According to r²SCAN+U, MgMn2(PO4)2 (Amm2) has a distance to the convex hull of 80 meV/atom and a calculated density of 3.64 g/cm3. At the r²SCAN+rVV10 level, Rb4Ce3NpTe8 (R-3m) shows a distance to the convex hull of 0.0 meV/atom, an E_coh of 4.19 eV per atom, a calculated density of 5.31 g/cm3 and a ΔEf with SOC of -1.586 eV per atom. At the r²SCAN+U level, CaWBO5 (C2/c) shows a distance to the convex hull of 110 meV/atom and a calculated density of 5.99 g/cm3. According to r²SCAN+U, LiMnCrTi3(PO4)6 (R3) has a distance to the convex hull of 1 meV/atom and a calculated density of 3.12 g/cm3. At the r²SCAN+rVV10 level, LiTlS (P4/nmm) shows a distance to the convex hull of 34 meV/atom, an E_coh of 3.28 eV per atom, a calculated density of 6.30 g/cm3 and a ΔEf with SOC of -0.886 eV per atom. According to r²SCAN+rVV10, AgRuF7 (P21/c) has a distance to the convex hull of 0.0 meV/atom, an E_coh of 3.56 eV per atom and a calculated density of 4.65 g/cm3. According to r²SCAN+U+rVV10, RbCoAlCl6 (C2) has a distance to the convex hull of 60 meV/atom and a calculated density of 2.64 g/cm3. At the r²SCAN+rVV10 level, C19H15NO5 (P-1) shows a distance to the convex hull of 233 meV/atom, an E_coh of 5.24 eV per atom and a calculated density of 1.49 g/cm3. At the r²SCAN+rVV10 level, NaTlPb2I6 (R3) shows a distance to the convex hull of 47 meV/atom, an E_coh of 2.68 eV per atom, a calculated density of 5.45 g/cm3 and a ΔEf with SOC of -0.764 eV per atom. According to r²SCAN+U+rVV10, CoMoTeO6 (P21212) has a distance to the convex hull of 12 meV/atom, a calculated density of 5.44 g/cm3 and a ΔEf with SOC of -1.540 eV per atom. According to r²SCAN+U, Cs2AgCuF6 (I4/mmm) has a distance to the convex hull of 9 meV/atom and a calculated density of 5.50 g/cm3. According to r²SCAN+rVV10, C10H15LiO2S (P-1) has a distance to the convex hull of 227 meV/atom, an E_coh of 4.42 eV per atom and a calculated density of 1.31 g/cm3. At the r²SCAN+rVV10 level, Cs7TaP4 (Pmn21) shows a distance to the convex hull of 0.0 meV/atom, an E_coh of 2.93 eV per atom, a calculated density of 4.54 g/cm3 and a ΔEf with SOC of -0.595 eV per atom. According to r²SCAN+U, Tl4SrMn3F12 (Im-3m) has a distance to the convex hull of 44 meV/atom, a calculated density of 6.50 g/cm3 and a ΔEf with SOC of -2.678 eV per atom. At the r²SCAN+rVV10 level, Cs2NpBr8 (C2/m) shows a distance to the convex hull of 100 meV/atom, an E_coh of 3.15 eV per atom, a calculated density of 3.97 g/cm3 and a ΔEf with SOC of -1.484 eV per atom. At the DFT (r2SCAN) level, Sr5Al3F19 (I4/m) shows a distance to the convex hull of 12 meV/atom, an E_coh of 5.43 eV per atom and a calculated density of 4.14 g/cm3. According to r²SCAN+U+rVV10, Rb3Mo2Cl9 (P63/mmc) has a distance to the convex hull of 0.0 meV/atom and a calculated density of 3.34 g/cm3. According to r²SCAN+U+rVV10, Fe2PuCl8 (C2/m) has a distance to the convex hull of 114 meV/atom, a calculated density of 3.59 g/cm3 and a ΔEf with SOC of -1.491 eV per atom. According to r²SCAN+rVV10, SrLaBr5 (P21/m) has a distance to the convex hull of 82 meV/atom, an E_coh of 4.21 eV per atom and a calculated density of 4.39 g/cm3. According to r²SCAN+rVV10, Cs2NaSmI6 (Fm-3m) (remark: 4f levels left out) has a distance to the convex hull of 15 meV/atom, a calculated density of 4.39 g/cm3 and a ΔEf with SOC of -1.662 eV per atom. According to r²SCAN+rVV10, Cs2TiS3 (Cmcm) has a distance to the convex hull of 0.0 meV/atom, an E_coh of 4.28 eV per atom and a calculated density of 3.70 g/cm3. According to r²SCAN+rVV10, Li2TlBiCl6 (R-3) has a distance to the convex hull of 42 meV/atom, an E_coh of 3.17 eV per atom, a calculated density of 3.75 g/cm3 and a ΔEf with SOC of -1.501 eV per atom. According to r²SCAN+U+rVV10, C8H16CoO12 (P-1) has a distance to the convex hull of 83 meV/atom and a calculated density of 1.85 g/cm3. According to DFT (r2SCAN), LiBa3SbO6 (R-3c) has a distance to the convex hull of 0.0 meV/atom, an E_coh of 5.02 eV per atom, a calculated density of 5.97 g/cm3 and a ΔEf with SOC of -2.535 eV per atom. At the r²SCAN+U+rVV10 level, CrXeF6 (P21/c) shows a distance to the convex hull of 4 meV/atom, a calculated density of 3.79 g/cm3 and a ΔEf with SOC of -1.888 eV per atom. At the r²SCAN+U level, BaMnO2 (Pnma) shows a distance to the convex hull of 8 meV/atom and a calculated density of 5.43 g/cm3. According to r²SCAN+U, CuZnNiF6 (P42nm) has a distance to the convex hull of 14 meV/atom and a calculated density of 4.94 g/cm3. According to r²SCAN+rVV10, Ba2SiTe4 (Pnma) has a distance to the convex hull of 52 meV/atom, an E_coh of 3.99 eV per atom, a calculated density of 5.20 g/cm3 and a ΔEf with SOC of -1.225 eV per atom. In experiments on Ba2SiTe4 (monoclinic, P21/m), the density is 5.2 g/cm³ (calculated from lattice parameters, X-ray). According to DFT (r2SCAN), YbCd4O(BO3)3 (Cm) has a distance to the convex hull of 5 meV/atom, an E_coh of 5.14 eV per atom, a calculated density of 6.39 g/cm3 and a ΔEf with SOC of -2.189 eV per atom. According to r²SCAN+U, Fe2Ti3P6O24Te (P1) has a distance to the convex hull of 89 meV/atom, a calculated density of 3.51 g/cm3 and a ΔEf with SOC of -2.460 eV per atom. At the DFT (r2SCAN) level, LiCuP3O9 (P212121) shows a distance to the convex hull of 0.0 meV/atom, an E_coh of 5.10 eV per atom and a calculated density of 3.31 g/cm3. According to r²SCAN+rVV10, chromium diselenide (R3m) has a distance to the convex hull of 151 meV/atom, an E_coh of 3.59 eV per atom and a calculated density of 5.75 g/cm3.